First-principles data

r²SCAN run on orthorhombic NdPtGe₂ [#71] (remark: 4f levels left out) finished: hull distance = 0.0 meV atom⁻¹, Fermi-level density of states = 0.29 per eV per atom, Sommerfeld constant without mass enhancement = 2.76 mJ/(mol K²), density = 9.96 g/cc, formation energy with SOC = -0.950 eV per atom
r²SCAN run on YNi2Sb2 [P4/nmm] finished: hull distance = 93 meV atom⁻¹, crystal binding energy relative to isolated atoms = 4.31 eV per atom, Fermi-level density of states = 0.39 per eV per atom, Sommerfeld constant without mass enhancement = 4.65 mJ/(mol K²), density = 7.79 g/cc, formation energy with SOC = -0.600 eV per atom
r²SCAN run on orthorhombic CaYPd₂In₄ [#38] finished: hull distance = 12 meV atom⁻¹, crystal binding energy relative to isolated atoms = 3.73 eV per atom, Fermi-level density of states = 0.43 per eV per atom, Sommerfeld constant without mass enhancement = 8.16 mJ/(mol K²), density = 7.44 g/cc
r²SCAN run on cubic NaEuRhH₆ [#216] finished: hull distance = 0.0 meV atom⁻¹, crystal binding energy relative to isolated atoms = 3.10 eV per atom, Fermi-level density of states = 0.15 per eV per atom, Sommerfeld constant without mass enhancement = 3.15 mJ/(mol K²), density = 4.78 g/cc
r2SCAN+rVV10 run on Ba2PtS3 [Immm] finished: hull distance = 90 meV atom⁻¹, crystal binding energy relative to isolated atoms = 5.02 eV per atom, Fermi-level density of states = 0.36 per eV per atom, Sommerfeld constant without mass enhancement = 5.10 mJ/(mol K²), density = 5.88 g/cc, formation energy with SOC = -1.715 eV per atom
r²SCAN run on cubic BaCaAgZn [#216] finished: hull distance = 101 meV atom⁻¹, crystal binding energy relative to isolated atoms = 2.28 eV per atom, Fermi-level density of states = 0.85 per eV per atom, Sommerfeld constant without mass enhancement = 8.04 mJ/(mol K²), density = 4.91 g/cc
r²SCAN run on tetragonal Sr₄Ta₃O₁₀ [#139] finished: hull distance = 77 meV atom⁻¹, crystal binding energy relative to isolated atoms = 6.60 eV per atom, Fermi-level density of states = 0.23 per eV per atom, Sommerfeld constant without mass enhancement = 9.0 mJ/(mol K²), density = 7.51 g/cc, formation energy with SOC = -3.103 eV per atom
r²SCAN run on tetragonal HfFePd₆ [#123] finished: hull distance = 5 meV atom⁻¹, crystal binding energy relative to isolated atoms = 4.97 eV per atom, Fermi-level density of states = 0.32 per eV per atom, Sommerfeld constant without mass enhancement = 6.00 mJ/(mol K²), density = 11.98 g/cc, formation energy with SOC = -0.520 eV per atom